Cu₃Sn in P6₃/mmc, shear strain of +1.5% between the [1-100] and [11-20] directions by PBEsol (remark: without LO-TO splitting) => highest optical phonon frequency at Γ 229 1/cm
ordered ZrNbSi₂SbSe₀.₇₅S₀.₂₅ in P4mm by r²SCAN => volume per atom 18.3 Å³/atom
LaPdSbO6 in P312, La vacancy, in equilibrium with the phases into which the crystal would decompose by r2SCAN with HSE06 band edges => formation energy E_f of the defect with charge -3 for a Fermi level at the top of the valence band 10.45 eV
La₃RhPt₂In₃ in P-62m by r²SCAN (remark: metallic, and in good metals electrons carry most of the heat) => Pugh's ratio B/G 3.09, P-wave velocity VP 3.67 km/s, shear wave velocity 1.74 km/s, average sound velocity 1.96 km/s, Debye characteristic temperature 203 K, minimum lattice thermal conductivity 0.48 W m⁻¹ K⁻¹
AgPtPd₂ in P4/mmm by PBEsol => softest optical mode frequency at q = 0 (negative if unstable) 129.8 1/cm, phonon contribution to the basal-plane electrical resistivity at 300 K 6.732 μΩ cm, phonon resistivity ρph parallel to c at T = 300 K 5.848 μΩ cm, λ 0.285, average distance an electron travels between collisions at 300 K 14.86 nm
Pt₃Cu in P4/mmm by MACE-MPA-0 (machine-learned potential) => ΔHf -0.08 eV per atom
Rb₂AmBr₆ in C2/m by r2SCAN+rVV10 shifted to the HSE06 gap => theoretical onset energy in excess of the band gap Eg 0.11 eV, photon energy hν at the 10 per micron onset of direct absorption 1.26 eV, direct absorption coefficient at 589 nm 9.5 per μm, theoretical maximum power conversion efficiency of a 0.5 μm thick solar cell from direct absorption 29.1 %
SrY₂F₈ in C2 by r²SCAN => dNN(Y–F) 2.19 Å, dNN(Sr–F) 2.51 Å